Computed values

With r2SCAN meta-GGA, we obtain for tetragonal Sc5RhAg4 in No. 123 a bare conduction-electron plasma energy E_p of 4.99 eV, a lowest bare plasma energy over all polarisations of 4.29 eV, a position of the lowest plasmon resonance of 11.37 eV, a Q_LSP (−ε′/ε″) at 633 nm of 0.38, a solar absorptance of an opaque sample of 41 % and a visible transmittance T_vis at a film thickness of 10 nm of 53 %.
Calculations on GaN (11-20) (P63mc) on MgGeN2 (010) (Pna21) with r2SCAN+rVV10 yield a work of separation of 4.10 J m-2, a closest atomic contact across the interface of 1.89 angstrom and an interfacial dipole shift of 0.724 eV.
With r2SCAN+U, we obtain for CoCrGeO6 in P42nm a mean net atomic charge of Co from Bader analysis of 1.63 e, a mean net atomic charge of Cr from Bader analysis of 2.17 e, a mean net atomic charge of Ge from Bader analysis of 2.58 e and a mean net atomic charge of O from Bader analysis of -1.06 e.
Calculations on cubic MgHfIrAl in No. 216 with r2SCAN meta-GGA (remark: signs depend on the cell's orientation) yield a piezoelectric coefficient e14 of 1.22 C/m².
Calculations on hexagonal Zn5O4S in No. 194 with HSE06 hybrid DFT yield a calculated bandgap energy of 0.0 eV.
With r2SCAN meta-GGA, we obtain for La2CoCuZn in P21/m an average volume per atom of 22 Å³ per atom.
In experiments on MoB2 (hexagonal, P6/mmm), the density is 7.78 g/cm³ (theoretical density). With r2SCAN meta-GGA, we obtain for MoB2 in Pmmn a density of 6.822 g/cm³, a mean nearest-neighbour distance of 1.954 angstrom, an a of 2.923 angstrom, a cell length b of 4.635 angstrom, a cell parameter along the c axis of 4.225 angstrom and a mean Mo-site bond distance (CN = 8) of 2.308 angstrom.
Calculations on a trigonal Cd6S2Se3Te(10-10) slab in No. 157 (t_film = 6.4 Å) with HSE12s yield a calculated smallest valence-to-conduction band gap at the same k-point of 2.690 eV.
With r2SCAN meta-GGA, we obtain for hexagonal Hf6IrGa2 in No. 189 an electronic density of states N(E_F) with SO coupling of 0.95 per eV per atom.
With r2SCAN meta-GGA, we obtain for monoclinic Mg4ZnSe5 in No. 4 a density of 3.62 g/cm³, a ΔE vs. competing phases of 8 meV atom⁻¹ and a cohesive energy of 3.44 eV atom⁻¹.
With r2SCAN, contact part, we obtain for monoclinic Rb4FeCrO8 in No. 11 a Fermi-contact part of the iron hyperfine field (HFF) of 7.0 T.
Calculations on iridium-193 Mössbauer spectra of orthorhombic Co5Ir in No. 38 with r2SCAN meta-GGA yield an isomer shift at Ir nuclei with respect to a metallic Ir absorber of 1.06 mm/s.